Calculated properties

compound & symmetry & case & functional & result \\
\hline
TlCuVCl5 & C2/c, monoclinic & - & DFT-HSE06 & theoretical bandgap 1.78 eV \\
CaNiGa2 & Cmcm & (001) surface, 6.9 Å film & optPBE-vdW & WF 4.02 eV \\